crystal	space group	functional	remark	E_form [eV/atom]
CaRu2P2	I4/mmm	r2SCAN+rVV10	-	-1.03
NaAlTe2	R-3m	MS-B86bl	-	-0.66
Li3Pt4Ge	R-3m	r²SCAN	-	-0.63
Cd1 Cl6 Sn1	P312	MACE-MPA-0 (machine-learned potential)	-	-1.05
Ca3 La2 Pt2	C2/m	r²SCAN	-	-0.71
La2 Ni1 O6 Os1	R-3	r2SCAN+U	-	-2.53
Al1 O3 Sb1	R3m	vdW-DF-C09	-	-2.23
Ge4 La1 Na2	Immm	r²SCAN	-	-0.43
K2PuBr5	Pnma	r2SCAN+U	-	-2.04
full-Heusler Pd2HfGa	-	HSE06	-	-0.85
Co4 Cu1 Ti3	R-3m	rMS-RPBEl	-	-0.33
Ag2 Cu4 Pt3 Sn3	P3m1	r²SCAN	doubtful: it includes the strain energy of another functional's geometry	-0.12
Ca2Au2Cu3	C2/m	GGA-PBEsol	-	-0.35
Bi1 F12 Na6	P-1	r²SCAN	-	-2.48
Cu1 Fr1 O2	Cmcm	GGA-PBEsol	-	-0.99
Bi1 Pd2 Sc5	I4/mcm	r²SCAN	-	-0.69
Ga2 Pd5 Zr1	I4/mmm	r²SCAN	-	-0.73
Fe1 Li2 S5 Y2	C2/m	r²SCAN	-	-1.75
La4InC	Cmcm	r²SCAN	-	-0.33
C12H4I4O2S4	P-1	rVV10	-	-0.03
Al3 C2 N1	Cm	r²SCAN	-	-0.58
F6 Rb3 Zn1	I4/m	r²SCAN	-	-2.60
Ba1 N2 Ti1	P4/nmm	optPBE-vdW	-	-1.48
In3GaAs3P	Cm	GGA-PBEsol	-	-0.22
TiRuO3	R3c	r2SCAN+rVV10	doubtful: it includes the strain energy of another functional's geometry	-2.32
Nb1 Ni2 Ta1 V2	Amm2	r²SCAN	-	-0.19
La3Au4In2	C2/m	r²SCAN	-	-0.85
Cu1 Np1 Se4 Sr1	P2_1/m	r²SCAN	-	-1.44
Mo4AlSiN2	P-6m2	r²SCAN	-	-0.20
Ac3 Ca1 Mn4 O12	Amm2	r2SCAN+U	-	-2.91
Sb4 Sc5 Te1	Immm	r2SCAN+rVV10	-	-1.19
C10H11NO4S	P-1	r2SCAN+rVV10	-	-0.23